Simulation summary

r²SCAN predicts that Te (space group P3₁21) has a volume of the unit cell of 108.6 Å³ and a number of atoms in the cell of 3.